Calculated properties

r²SCAN+rVV10 run on HfSnTe3 (space group Pnma), recoil-free γ-ray resonance absorption by tin-119 finished: Sn isomer shift relative to CaSnO3 or SnO2 = 3.28 mm/s, nuclear quadrupole splitting of Sn = 0.68 mm/s, Sn-site Vzz = -7.75 ×10²¹ V/m², Sn-site field-gradient asymmetry parameter = 0.63
r2SCAN run on Ta4SnGeC2 (space group P-6m2), recoil-free γ-ray resonance absorption by tin-119 finished: Sn isomer shift relative to CaSnO3 or SnO2 = 1.89 mm/s, nuclear quadrupole splitting of Sn = 1.80 mm/s, Sn-site Vzz = -21.8 ×10²¹ V/m², Sn-site field-gradient asymmetry parameter = 0.00